Simulation summary

r²SCAN+rVV10 predicts that Cs3U3SnS8 [R-3m] has a N(EF) of 0.27 per eV per atom.